Simulation summary

tetragonal In2SnS in I-42d, negative charge carriers (e⁻); HSE06 + SOC; maximum PF/τ at 900 K with a Seebeck coefficient of at least 100 μV/K in magnitude: 3.7 ×10¹⁰ W/(m K² s)
trigonal Ge2Si in P3m1, -2.25% isotropic strain within the (0001) plane; Tersoff (force field); E(ε) − E(0): 13.96 meV per atom; average in-plane stress (tensile positive): -4.716 GPa